{"compound": "largely disordered CdPt/a-Al2O3 interface, with 7 interfacial O atoms per nm²", "method": "r2SCAN", "remark": "a learned potential made the glass; this method failed its lab check", "effective work function [eV]": 5.834}
{"compound": "potassium zinc oxide K4ZnO3", "space_group": "No. 2", "method": "r2SCAN", "K/G": 2.70, "longitudinal elastic wave velocity (vl) [km s⁻¹]": 3.94, "shear wave velocity [km s⁻¹]": 1.96, "vm [km s⁻¹]": 2.20, "T_Debye [K]": 245, "amorphous limit of the lattice thermal conductivity [W m-1 K-1]": 0.61}
{"compound": "Cs3ZnI5", "space_group": "Pnma", "method": "r²SCAN+rVV10 shifted to the HSE06 gap", "index of refraction for a-polarized light (589 nm)": 1.89, "index of refraction for b-polarized light (589 nm)": 1.91, "nc(589 nm)": 1.90}
{"compound": "Sc2SeO6", "space_group": "No. 150", "system": "for T = 600 K", "method": "r2SCAN", "phonon thermal conductivity along the a axis [W m-1 K-1]": 2.8, "lattice thermal conductivity along [010] [W m-1 K-1]": 2.8, "lattice thermal conductivity along the c axis [W m-1 K-1]": 3.6}